According to r2SCAN meta-GGA, AlTlCaS4 (Cmcm, No. 63) (remark: doubtful) has a hole effective mass (harmonic mean over directions) of 1.455 m₀.

According to HSE06 hybrid DFT, LiTa3O8 (P21/c) (remark: doubtful) has a hole effective mass (harmonic mean over directions) of 1.756 m₀.